Computed values

Compound  Space group  Theory  Volume-specific absorption cross-section σ_abs/V of a small sphere in H₂O (400–700 nm) [μm²/μm³]  Volume-specific absorption cross-section σ_abs/V of a small sphere in H₂O (700–1350 nm) [μm²/μm³]
BaRu₄As₁₂  Im3̄, cubic  r2SCAN meta-GGA  4.5  4.0
BaAg₆P₂  P4/mmm, tetragonal  r2SCAN meta-GGA  20  7.7
CaAu2ZnGa2  P-3m1  r2SCAN meta-GGA  15  3.4
Sc₆MgCu₅  Cmmm, orthorhombic  r2SCAN meta-GGA  24  9.3
Ca2HfNbAs4  P2/m  r2SCAN meta-GGA  14  7.3
Ni₃Cu  P6̄m2, hexagonal  r2SCAN meta-GGA  15  3.6
Ba₂Zn₂SnSi  P6̄m2, hexagonal  r2SCAN meta-GGA  14  4.6
La₂ZnSn  P4/mmm, tetragonal  r2SCAN meta-GGA  18  4.9
MgPt₃Si  Cm, monoclinic  r2SCAN meta-GGA  18  4.3
SrLa₅In₆  Immm, orthorhombic  r2SCAN meta-GGA  20  4.2
V₆WGe  Amm2, orthorhombic  r2SCAN meta-GGA  10  3.8
Ta₃SiN  Cmcm, orthorhombic  r2SCAN meta-GGA  13  4.1
Y3P2S  P-3m1  r2SCAN meta-GGA  7.5  22
Sc2TaPt9  P4/mmm  r2SCAN meta-GGA  7.1  2.6
BaYAuSi₃  Fmmm, orthorhombic  r2SCAN meta-GGA  13  5.6
YMgPt₂P₂  P6₃/mmc, hexagonal  r2SCAN meta-GGA  27  6.4
YCo₆Sn₆  P6/mmm, hexagonal  r2SCAN meta-GGA  11  5.2
SrCaLa₂Te₄  P2/m, monoclinic  r2SCAN+rVV10  6.5  22
Au₄GaBi  C2/m, monoclinic  r2SCAN meta-GGA  14  3.2
Ir₂B₃  P6₃/mmc, hexagonal  r2SCAN meta-GGA  14  4.2
CaScBi  I4/mmm  r2SCAN+rVV10  9.0  6.3
Ag₃Zn₆Ga₂  C2/m, monoclinic  r2SCAN meta-GGA  6.7  1.8
MgPd₆Sb₂  P6̄2m, hexagonal  r2SCAN meta-GGA  21  4.5
MoTe₂ (molybdenum ditelluride)  C2/m, monoclinic  r2SCAN+rVV10  6.7  3.1
Pd₂Cu₃Ga₈  Cmmm, orthorhombic  r2SCAN meta-GGA  12  3.6
CaAu₂P  Cm, monoclinic  r2SCAN meta-GGA  6.3  8.9
V₂GeC  P6₃/mmc, hexagonal  r2SCAN meta-GGA  14  5.4
YZn₃Si  I4mm, tetragonal  r2SCAN meta-GGA  12  5.2
Ba₂EuO₄  I4/mmm, tetragonal  r2SCAN meta-GGA  21  5.8
In  I41/acd  r2SCAN meta-GGA  4.9  1.1
SrPt₃Ge  I4mm, tetragonal  r2SCAN meta-GGA  17  3.9
SrPd3As  P4/nmm  r2SCAN meta-GGA  19  6.3